First-principles data

GdFeNi2Cu2 (Cmmm)
functional: r2SCAN
unit cell volume: 171.0 Å³
number of formula units Z: 2
volume per atom: 14.25 Å³

CoMn3O4 (Pm)
functional: HSE06
unit cell volume (Z = 1): 103.0 Å³

CsLiZnAl2Te5 (P2221)
functional: HSE06+D3
unit cell volume (20 atoms): 609.6 Å³
volume per atom: 30.48 Å³

BaMoWO6 (P-31m)
functional: r2SCAN
unit cell volume: 278.6 Å³
number of atoms in the cell: 18
volume per atom: 15.48 Å³